Computed values

tetragonal Mn8Co10NiPd (space group I4/mmm)
functional: PET-OMat-S (machine-learned potential)
unit-cell volume: 467.7 Å³
number of atoms in the cell: 40

orthorhombic Sc2Ge (space group Cmcm)
functional: r2SCAN meta-GGA
unit-cell volume: 1993 Å³
number of atoms in the cell: 96

hexagonal RhAl6Ge2 (space group P-62m)
functional: PET-OMAD-S (machine-learned potential)
unit-cell volume (Z = 1): 147.2 Å³
volume per atom: 16.36 Å³

cubic LaPtCu4 (space group F-43m)
functional: DFT-LDA
unit-cell volume (24 atoms): 345.5 Å³
volume per atom: 14.39 Å³

trigonal HfNb2Zr3C3N3 (space group P31m)
functional: DFT (PBE)
unit-cell volume: 143.5 Å³
number of atoms in the cell: 12

rhombohedral TiRuO3 (space group R3c)
functional: DFT (PBEsol)
unit-cell volume (hexagonal axes, Z = 6): 300.2 Å³

Hf3TaPd2Sb6 (space group Fmm2)
functional: r2SCAN meta-GGA
unit-cell volume: 1040 Å³
number of atoms in the cell: 48

LiZrGa2 (space group P4/mmm)
functional: r2SCAN meta-GGA
unit-cell volume: 66.72 Å³
number of formula units Z: 1

monoclinic ZrNb2Ga9 (space group C2/m)
functional: PET-OMat-S (machine-learned potential)
unit-cell volume (Z = 2): 398.1 Å³

Cd4S2SeTe (space group Cmmm)
functional: PET-OMAD-S (machine-learned potential)
unit-cell volume: 356.7 Å³
number of atoms in the cell: 16

cubic MnNiS2 (space group Fd-3m)
functional: PET-OMat-S (machine-learned potential)
unit-cell volume (64 atoms): 927.8 Å³
volume per atom: 14.50 Å³

trigonal Au5CuSn6 (space group P-3m1)
functional: DFT (PBEsol)
unit-cell volume: 261.1 Å³
number of atoms in the cell: 12